| crystal | symmetry | case | theory | harmonic heat capacity at 298 K by r2SCAN [J/(mol K)] |
|---|---|---|---|---|
| LiLa2SbO6 | P21/c | element: Sb | r2SCAN, harmonic, at constant volume | 199 |